Calculated properties

crystal & space group & theory & remark & result \\
\hline
Au2 Co7 Sn3 & P3m1 & PBEsol & another spin order may be lower & total magnetic moment 8.47 μB per formula unit \\
α-PbF$_{2}$ & Pnma & r2SCAN & - & magnetic moment per formula unit 0.00 μB \\
C1 Cr1 Nb1 Zr1 & P$\bar{6}$m2 & BEEF-vdW & another spin order may be lower & net magnetisation per formula unit 0.84 μ_B \\
Bi1 Ca1 Pd1 & Pnma & r2SCAN & - & net moment per formula unit 0.00 μB \\
C2 Cr1 Tc2 & P6$_{3}$/mmc & PBEsol & - & total spin moment 0.00 μB per formula unit \\
HoMn2Ge2 & I4/mmm & r2SCAN & 4f moments left out & magnetic moment 0.00 μB/formula unit \\
Cr1 Mn1 O6 Y2 & P$\bar{6}$m2 & PBEsol & another spin order may be lower & magnetic moment 7.00 μB per formula unit \\
Ga1 Pt4 Pu2 Si3 & P$\bar{4}$m2 & r2SCAN & - & net moment 0.00 μB/formula unit \\
As1 Be1 & Cmcm & r2SCAN & - & net magnetic moment 0.00 μB per formula unit \\
Ag3 F7 In1 & C2/c & r²SCAN+rVV10 & - & magnetic moment 0.00 μB/formula unit \\
Al2 Li3 Nb3 O12 & R3 & LDA & - & magnetic moment 0.00 μB per formula unit \\
Fe2Rh & I4/mmm & r2SCAN & - & net magnetic moment 7.03 μB/formula unit \\
Co2 Cr1 S4 & P$\bar{4}$2m & PBEsol+SOC & another spin order may be lower & net magnetisation per formula unit 1.90 μ_B \\
Cu3 Ir4 O12 & Im$\bar{3}$ & r²SCAN+U & - & total spin moment per formula unit 8.19 μB \\
Mg1 S27 Zn26 & F$\bar{4}$3m & r²SCANh & - & total magnetic moment per formula unit 0.00 μB \\
Li4MgCd2ZnTe4Br4 & Pmc21 & r2SCAN & - & total spin moment 0.00 μB per formula unit \\
K3 Se3 Tb1 & R3m & PBE & 4f moments left out & total moment μ$_{tot}$ 0.00 μB per formula unit \\
Ba3Mn2TiO9 & P63/mmc & r²SCAN+U & - & total moment μ$_{tot}$ 0.00 μB per formula unit \\
Ca2 O6 Ta1 Y1 & P2$_{1}$/c & PBE & - & total magnetic moment 0.00 μB/formula unit \\
Hf2 Li1 N3 & C2/m & r²SCANh & - & net moment 0.00 μB/formula unit \\
Co1 O6 Rh3 & C2 & r²SCAN+U & - & net moment per formula unit 2.0 μB \\
Sn2 V1 & P6$_{2}$22 & optB86b-vdW & - & magnetic moment per formula unit 0.49 μB \\
Pd1 Pt7 & Fm$\bar{3}$m & r2SCAN & the magnetic order is undecided & total spin moment 1.59 μB per formula unit \\
Br6 Cs3 I3 Sb2 & P3m1 & r²SCAN+rVV10 & - & net magnetisation per formula unit 0.00 μ_B \\
Si4 V5 & P4$_{1}$2$_{1}$2 & PBEsol & - & magnetic moment 0.00 μB per formula unit \\
As2 Ge1 Zn1 & F$\bar{4}$3m & r²SCAN+rVV10 & - & total spin moment per formula unit 0.00 μB \\
CsCl-type TiCu & - & PBE & - & magnetic moment per formula unit 0.94 μB \\
Ba2 Ge2 Mg1 Zn1 & P$\bar{4}$m2 & r2SCAN & - & magnetic moment 0.00 μB/formula unit \\
Mo1 S2 Se2 V1 & P3m1 & r2SCAN & another spin order may be lower & magnetic moment 0.98 μB per formula unit \\
B2 Mg1 Ni3 & P6$_{4}$22 & r2SCAN & - & magnetic moment 0.00 μB per formula unit \\
Al1 Be2 Cu1 Te4 & I$\bar{4}$2m & r²SCAN+rVV10 & - & magnetic moment 0.00 μB per formula unit \\
Ag2 Cs1 F6 Fe1 & F$\bar{4}$3m & r²SCAN+U & - & magnetic moment 0.00 μB/formula unit \\